crystal & space group & functional & result \\
\hline
CoNiBe$_{4}$ & P4/mmm & DFT-r2SCAN & unit cell volume 50.28 Å³; number of atoms in the cell 6 \\
C40 TiSi2 & P6222 & PET-MAD-S 1.6 (machine-learned potential) & volume of the unit cell 124.7 Å³; number of atoms in the cell 9 \\